DFT results

DFT-r2SCAN predicts that LuCuO2 [R-3m] has a unit cell volume (hexagonal axes) of 173.6 Å³ and a number of formula units Z of 3. r²SCAN+U predicts that MnGe2O6 [P42/mnm] has a volume of the unit cell (Z = 2) of 167.6 Å³. r²SCAN+rVV10 gives Ca5Au2Sb [I4/mcm] a unit cell volume (32 atoms) of 908.8 Å³. DFT-PBEsol gives antiperovskite Li3OCl a unit cell volume (Z = 1) of 57.95 Å³. PET-OMat-S (machine-learned potential) gives hexagonal Sc3In [P63/mmc] a conventional cell volume (Z = 2) of 186.4 Å³. DFT-HSE06 predicts that Zn2P2S6 [P-1] has a cell volume of 240.7 Å³, a number of formula units Z of 1 and a volume per atom of 24.07 Å³. rVV10 gives Pt4NiCu3 [P4/mmm] a cell volume V of 113.0 Å³ and a number of formula units Z of 1. revPBE+D3 predicts that fcc Ir [Fm-3m] has a volume of the conventional unit cell (4 atoms) of 55.96 Å³. MACE-MPA-0 (machine-learned potential) predicts that SiGe2N4 [P21/m] has a unit cell volume of 167.0 Å³ and a number of formula units Z of 2. EAM (force field) gives Fe3Ni [Immm] a conventional cell volume of 93.25 Å³ and a number of atoms in the cell of 8. DFT-PBEsol predicts that In3GaAs3Bi [Amm2] has a cell volume (Z = 2) of 465.0 Å³. DFT-r2SCAN gives Ti8W3Rh5 [Pm-3m] a cell volume V of 240.0 Å³ and a number of formula units Z of 1. DFT-PBE gives MgRu2Si2 [I4/mmm] a volume of the unit cell of 159.3 Å³, a number of formula units Z of 2 and a volume per atom of 15.93 Å³. DFT-r2SCAN gives AgPd2S4 [Fd-3m] a volume of the unit cell (Z = 8) of 1077 Å³ and a volume per atom of 19.24 Å³. DFT-r2SCAN gives GdH3 [Fm-3m] a unit cell volume of 143.0 Å³, a number of formula units Z of 4 and a volume per atom of 8.940 Å³. DFT-PBEsol predicts that LaY2Lu3O9 [Cm] has a volume of the unit cell of 406.4 Å³, a number of atoms in the cell of 30 and a volume per atom of 13.55 Å³. DFT-r2SCAN predicts that Ca3CTe [Pm-3m] has a cell volume V (5 atoms) of 125.8 Å³ and a volume per atom of 25.16 Å³. DFT-r2SCAN gives Zr2V2FeCo [C2/m] a cell volume (12 atoms) of 183.2 Å³ and a volume per atom of 15.27 Å³. DFT-r2SCAN gives Cs2GeI4Br2 [Imm2] a unit-cell volume (Z = 2) of 747.7 Å³ and a volume per atom of 41.54 Å³. PET-OMat-S (machine-learned potential) gives PbCdS2 [P3m1] a volume of the unit cell of 123.3 Å³, a number of atoms in the cell of 4 and a volume per atom of 30.83 Å³. DFT-r2SCAN predicts that La8PdPt5 [I-4] has a unit cell volume of 768.0 Å³, a number of atoms in the cell of 28 and a volume per atom of 27.43 Å³. DFT-r2SCAN gives PdIn [Pm-3m] a volume of the conventional unit cell of 34.86 Å³, a number of atoms in the cell of 2 and a volume per atom of 17.43 Å³. PBE+U predicts that CsKCo2F8 [P4/nmm] has a volume of the unit cell (24 atoms) of 388.6 Å³. DFT-r2SCAN predicts that ZrTi3Ge2 [I4mm] has a cell volume V (12 atoms) of 206.4 Å³. vdW-DF-cx predicts that CsSnBiBr6 [P312] has a cell volume (Z = 1) of 384.5 Å³. r²SCAN+rVV10 gives K3Na2SiP3 [Cmce] a cell volume V (72 atoms) of 1819 Å³ and a volume per atom of 25.26 Å³. DFT-PBEsol predicts that Ta5W5N12 [P321] has a unit cell volume (Z = 1) of 233.2 Å³ and a volume per atom of 10.60 Å³. HSE03 gives CrRu8 [I4/mmm] a conventional cell volume of 236.2 Å³, a number of atoms in the cell of 18 and a volume per atom of 13.12 Å³. DFT-r2SCAN predicts that Cs3CuF5 [P4/mbm] has a cell volume of 403.0 Å³, a number of atoms in the cell of 18 and a volume per atom of 22.39 Å³. DFT (LDA) gives Ti2AuAl [I4/mmm] a unit cell volume (8 atoms) of 123.1 Å³. GFN1-xTB (tight binding) predicts that SiC [P3m1] has a volume of the unit cell of 98.51 Å³ and a number of formula units Z of 4. PET-OMATPES (a learned potential that was trained on r²SCAN), at its own relaxed structure and not DFT's predicts that tetragonal KO2 [I4/mmm] has a unit cell volume (Z = 2) of 100.4 Å³.